Computed values

## β-silicon nitride, vacancy–B defect pair (VN–BSi)
HSE06 results
remark: B_Si–v_N(-2) has rearranged away from the named sites
net spin moment (charge -2): 0 μB

## IGZO (InGaZnO4) (No. 10), Mg–F defect pair (MgZn–FO), atomically ordered alloy
HSE06 results
net spin moment (charge +1): 0 μB

## alpha-stannous oxide, Ga–F defect pair (GaSn–FO)
HSE06 results
net spin moment (charge +2): 0 μB
net spin moment (charge 0): 0 μB

## c-indium sesquioxide, Mg–F defect pair (MgIn–FO)
HSE06 results
net spin moment (charge +1): 1 μB
net spin moment (charge 0): 0 μB

## monoclinic zirconium oxide, Sc–Sc defect pair (ScZr–ScZr)
HSE06 results
net spin moment (charge 0): 0 μB
net spin moment (charge -2): 0 μB

## aluminum nitride (AlN), vacancy–Be defect pair (VAl–BeAl)
HSE06 results
remark: Be_Al–v_Al(+1) can rearrange into a lower defect; the host may rearrange around Be_Al–v_Al(+1); Be_Al–v_Al can rearrange into a lower defect
net spin moment (charge +1): 1 μB

## 4H-silicon carbide (No. 186), O–Ge defect pair (OC–GeSi)
HSE06 results
net spin moment (charge +2): 0 μB
net spin moment (charge +1): 1 μB
net spin moment (charge 0): 0 μB

## 2H-WSe2 (P63/mmc), Cl on Se's site next to Mo on W's site
HSE06 results
net spin moment (charge +1): 0 μB
net spin moment (charge 0): 1 μB

## tungstenite (tungsten disulphide) (No. 194), vacancy–vacancy defect pair (VW–VS)
HSE06 results
remark: another spin is within 0.1 eV
net spin moment (charge -2): 0 μB

## gallium(III) nitride (GaN), P–F defect pair (PN–FN)
HSE06 results
net spin moment (charge +2): 0 μB
net spin moment (charge 0): 0 μB

## zinc blende ZnS, H–vacancy defect pair (H(i)–V(S))
HSE06 results
net spin moment (charge +3): 0 μB
net spin moment (charge +1): 0 μB
net spin moment (charge -1): 0 μB

## gallium(III) phosphide (GaP), vacancy–Cd defect pair (VP–CdGa)
HSE06 results
net spin moment (charge +2): 0 μB
net spin moment (charge 0): 0 μB
net spin moment (charge -1): 1 μB
net spin moment (charge -2): 0 μB

## rutile (titania), vacancy–Nb defect pair (VTi–NbTi)
HSE06 results
remark: sensitive to the host's soft mode
net spin moment (charge -3): 0 μB

## wurtzite BeO (P63mc), vacancy of O next to a vacancy of O
HSE06 results
remark: v_O–v_O(-4) may not be converged
net spin moment (charge -4): 0 μB